Simulation summary

Dion–Jacobson layered perovskite rubidium calcium niobate by MPB, on r2SCAN with the gap of HSE06 -> min. wavelength for anomalous dispersion (negative β2) in a waveguide 634 nm